DFT results

ZnSr₂SbP (space group Cmc2₁) by r2SCAN+rVV10 -> spontaneous polarisation 33.6 μC/cm², switching barrier upper bound 82.8 meV/atom, polar well depth upper bound 52.6 meV/atom, ideal switching field upper bound 42.8 MV/cm, non-polar reference's energy above the crystal 52.6 meV/atom
Mo₃WBi₁₂Te₂O₃₆ (space group P1) by PBEsol, at 0 K, by one route -> spontaneous polarisation 53.0 μC/cm²
Sn5P12S5 (space group P21) by r2SCAN+rVV10, at 0 K, by one route -> spontaneous polarisation 34.3 μC/cm²
WO₂Cl₂ (tungsten dioxydichloride) (space group Pmc2₁) by r2SCAN+rVV10 -> spontaneous polarisation 22.8 μC/cm², switching barrier upper bound 5.0 meV/atom, polar well depth upper bound 5.0 meV/atom, ideal switching field upper bound 2.3 MV/cm, non-polar reference's energy above the crystal 5.0 meV/atom
Ti₇ZrBa₈O₂₄ (space group I4mm) by r2SCAN meta-GGA -> spontaneous polarisation 33.9 μC/cm², switching barrier upper bound 5.3 meV/atom, polar well depth upper bound 5.3 meV/atom, ideal switching field upper bound 3.0 MV/cm, non-polar reference's energy above the crystal 5.3 meV/atom